1. B4C (space group Cm): AM05 conventional cell volume (Z = 6) 214.8 Å³
2. C54 TiSi₂ (space group Fddd, orthorhombic): r²SCAN+D3(BJ) cell volume V (24 atoms) 328.5 Å³
3. Cd₃PbSn₂S₆ (cadmium lead tin sulfide) (space group Pm, monoclinic): DFT-PBE unit cell volume (Z = 1) 282.2 Å³
4. CsAuF₆ (cesium gold fluoride) (space group R3̄, rhombohedral): DFT-HSE06 unit-cell volume (hexagonal axes, Z = 3) 466.0 Å³, volume per atom 19.42 Å³
5. CsLi₂Cl₃ (cesium lithium chloride) (space group Cmcm, orthorhombic): DFT-r2SCAN volume of the unit cell 640.4 Å³, number of formula units Z 4
6. Ba₂GaGeN (space group P2₁/m, monoclinic): DFT-PBE volume of the unit cell 274.4 Å³, number of formula units Z 2
7. Cs₂CuAsCl₆ (space group Fm3̄m, cubic): DFT-PBEsol volume of the unit cell 1004 Å³, number of atoms in the cell 40
8. V₅Ge (vanadium germanide) (space group P6̄2m, hexagonal): MACE-MPA-0 (machine-learned potential) cell volume V (Z = 1) 81.80 Å³, volume per atom 13.63 Å³